DFT results

We ran r²SCAN on a largely disordered Ca3Mo gate on amorphous HfO2, interfacial oxygen 4.5 nm⁻² (remark: a learned potential made the glass; this method failed its lab check) and found that its effective workfunction Φ_eff is 3.345 eV.

We ran r²SCAN on an Ir3Y gate on amorphous SiO2 (remark: a learned potential made the glass) and found that its effective workfunction Φ_eff is 3.849 eV, its workfunction of the detached gate metal is 3.057 eV and its rigid work of separation is 1.489 J/m^2.

When a V3Mo gate on amorphous Al2O3 is calculated with r²SCAN (remark: a learned potential made the glass; this method failed a lab check: effective work function on HfO₂), the effective workfunction Φ_eff is 3.916 eV.